Calculated properties

crystal, space group, method, result
Zr2VC2N, I4/mmm, r2SCAN meta-GGA, (ρλ)_avg over directions 14.30 10⁻¹⁶ Ω m²; ρλ figure of merit for basal-plane transport 18.43 10⁻¹⁶ Ω m²; ρ0λ along c 9.882 10⁻¹⁶ Ω m²
Rh2CuSi, P4/mmm, DFT (PBEsol), "(ρλ)_avg over directions 12.17 10⁻¹⁶ Ω m²; ρλ figure of merit for basal-plane transport 11.21 10⁻¹⁶ Ω m²; ρ0λ along c 14.68 10⁻¹⁶ Ω m²; ν_VRH 0.328; polycrystalline longitudinal sound velocity 5.918 km/s; speed of sound (shear waves, polycrystal) 2.994 km/s"